- 1T-manganese diselenide, +2.25% biaxial strain parallel to (0001), zero out-of-plane strain: HSE06 density of states within about 0.2 eV of the Fermi level 0.230 states/eV per atom, spin polarisation near the Fermi level 92.86 %, largest spin moment on one atom 3.856 μB [measured: unstrained MnSe2 (pyrite, Pa-3): ordered moment 5 μB (for Mn)]
- Rb3K3ZnF8 in R-3m: r2SCAN + SOC valence spin splitting 0.00 meV, valence spin splitting coefficient α 0.00 eV Å, conduction spin splitting 0.00 meV, conduction spin splitting coefficient α 0.00 eV Å
- Sr2Rh3CuSb4 in P-4m2: r2SCAN interband ε2 (0.5 eV) 55, interband ε2 (0.75 eV) 38, interband ε2 (1 eV) 25, interband ε2 (1.25 eV) 18, interband ε2 (1.5 eV) 14, interband ε2 (2 eV) 7.6
- Ta2CTe2 in P-3m1: r2SCAN+rVV10 layer thickness between outermost nuclei 6.20 Å, layer strain when freed 0.0 %, layer spacing in the crystal 9.74 Å, shortest contact between layers 4.05 Å
- MgGa2Te2Se2 in C2: r2SCAN+rVV10 shear modulus 19 GPa, Young's modulus 49 GPa
- Ba2NiTcO6 in R-3m: r2SCAN+U energy above hull 17 meV/atom, density 6.49 g/cm³
- TiPd in P4/mmm: LDA calculated band gap 0.00 eV
- Sr2Bi2O7 in Imma, chromium-on-bismuth substitution (CrBi), Wyckoff 4b, (x, y, z) = (0, 0, 0.5): r2SCAN with HSE06 band edges (remark: further charges may be stable) unpaired electrons (charge +1) 0.00, unpaired electrons (charge 0) 1